tetragonal Mg3HgTe4 in I-42m, no. 121 / r2SCAN+rVV10 / crystal density: 4.83 g/cm3 / energy relative to the most stable decomposition products: 10 meV atom⁻¹ / cohesive energy of the solid: 2.83 eV per atom
Sr3La2Sb4 in P21 / r²SCAN / crystal density: 5.35 g/cm3 / energy relative to the most stable decomposition products: 34 meV atom⁻¹ / cohesive energy of the solid: 3.97 eV per atom
amorphous silicon boron magnesium oxynitride (Si0.62B0.26Mg0.12O0.554N0.797) / r2SCAN+rVV10 (remark: a learned potential made the glass) / mass per unit volume: 2.703 g/cm3 / modulus of elasticity in tension: 160.576 GPa / ⟨CN_cation⟩: 3.802 / average bond length d_avg: 1.704 Å / formation energy: -1.726 eV per atom
monoclinic Nb5Ru4B in Pm, no. 6 / r²SCAN / crystal density: 9.80 g/cm3 / energy relative to the most stable decomposition products: 35 meV atom⁻¹ / cohesive energy of the solid: 6.74 eV per atom / DOS(E_F): 0.65 per eV per atom
amorphous AlLaOx (Al:La = 59:41) / r2SCAN+rVV10 (remark: a learned potential made the glass) / volumetric mass density: 4.68 g/cm3
CuAu-ordered CuAlS2 / r²SCAN / crystal density: 3.50 g/cm3 / energy relative to the most stable decomposition products: 13 meV atom⁻¹; vs measured: CuAlS2 (chalcopyrite, I-42d): density = 3.47 g/cm³
hexagonal ErHgSn in P63mc, no. 186 / r²SCAN / crystal density: 11.03 g/cm3 / energy relative to the most stable decomposition products: 101 meV atom⁻¹ / DOS(E_F): 0.34 per eV per atom
tetragonal Mn2NiCu in I4/mmm, no. 139 / OFR2 / crystal density: 8.28 g/cm3 / DOS(E_F): 0.39 per eV per atom
cubic Fe5Co3 in Im-3m, no. 229 / r²SCAN / crystal density: 8.30 g/cm3 / energy relative to the most stable decomposition products: -1 meV atom⁻¹ / cohesive energy of the solid: 4.86 eV per atom / DOS(E_F): 0.24 per eV per atom
tetragonal Zr2NbSi2 in P4/mbm, no. 127 / r²SCAN / crystal density: 6.20 g/cm3 / energy relative to the most stable decomposition products: -12 meV atom⁻¹ / cohesive energy of the solid: 6.34 eV per atom / DOS(E_F): 0.36 per eV per atom
monoclinic B2SeS2 in C2/c, no. 15 / r2SCAN+rVV10 / crystal density: 3.29 g/cm3 / energy relative to the most stable decomposition products: -11 meV atom⁻¹ / cohesive energy of the solid: 4.69 eV per atom
SrAg3Sb2 in P-3m1 / r²SCAN / crystal density: 7.33 g/cm3 / energy relative to the most stable decomposition products: 77 meV atom⁻¹ / cohesive energy of the solid: 2.94 eV per atom / DOS(E_F): 0.56 per eV per atom
2H-WTe2 / r2SCAN+rVV10 / crystal density: 9.46 g/cm3 / energy relative to the most stable decomposition products: 30 meV atom⁻¹ / cohesive energy of the solid: 4.55 eV per atom; vs measured: WTe2 (orthorhombic, Pmn21): density = 9.49 g/cm³
monoclinic PbBi7O8Cl8 in Pm, no. 6, spin polarisation off / HSE06+D3 / crystal density: 7.90 g/cm3
beta-Tm2Si2O7 / r2SCAN+rVV10 / crystal density: 6.12 g/cm3 / energy relative to the most stable decomposition products: -28 meV atom⁻¹; vs measured: density = 5.91 g/cm³ (type C (monoclinic), powder, X-ray density)
amorphous Si49Al28Ta13Sc10 oxynitride with 6% N / a learned potential / density (d): 3.297 g/cm3 / atomic density (N): 71.588 atoms/nm³ / ⟨CN_cation⟩: 4.379